{"compound": "CaPb3Se4", "space_group": "Cmmm", "system": "(201) surface", "method": "r2SCAN+rVV10", "surface energy per unit area [J m-2]": 0.4}
{"compound": "trigonal CHf6(2-1-11) surface", "space_group": "P-31m, No. 162", "method": "DFT-LDA", "surface energy per unit area [J m-2]": 2.1}
{"compound": "Ba4Be3Si20", "space_group": "Pm-3n", "system": "(100) surface", "method": "DFT (r2SCAN)", "surface energy per unit area [J m-2]": 1.0}
{"compound": "cubic Br3CsMg(211) surface", "space_group": "Pm-3m, No. 221", "system": "terminated at a different atomic plane", "method": "DFT (r2SCAN)", "remark": "may be polar", "surface energy per unit area [J m-2]": 0.5}
{"compound": "orthorhombic SSc3Se2(010) surface", "space_group": "Immm, No. 71", "system": "terminated by SSc3Se2 over SSc3Se2", "method": "DFT (r2SCAN)", "surface energy per unit area [J m-2]": 0.5}
{"compound": "orthorhombic Ga2NiO4(001) surface", "space_group": "Imma, No. 74", "method": "DFT (r2SCAN)", "remark": "may be polar", "surface energy per unit area [J m-2]": 1.8}
{"compound": "BaIr2P2", "space_group": "I4/mmm", "system": "(101) surface, ending in P over Ir", "method": "DFT (r2SCAN)", "surface energy per unit area [J m-2]": 0.9}
{"compound": "monoclinic BiFeO6Pb2(010) surface", "space_group": "C2/m, No. 12", "system": "11.3-Å-thick slab", "method": "PET-OMat-S (machine-learned potential)", "remark": "not the ground state", "surface energy per unit area [J m-2]": 0.9}
{"compound": "orthorhombic GeNbNi(010) surface", "space_group": "Pnma, No. 62", "system": "3.7-Å-thick slab", "method": "DFT (r2SCAN)", "surface energy per unit area [J m-2]": 2.1}
{"compound": "monoclinic K5Te12Ti6(120) surface", "space_group": "Pm, No. 6", "method": "r2SCAN+rVV10", "surface energy per unit area [J m-2]": 0.4}
{"compound": "scheelite-type CaF4Zn(112) surface", "method": "DFT (r2SCAN)", "surface energy per unit area [J m-2]": 0.6}
{"compound": "Sc3IrO", "space_group": "Cmcm", "system": "(130) surface, ending in Ir over Sc", "method": "DFT (r2SCAN)", "surface energy per unit area [J m-2]": 1.3}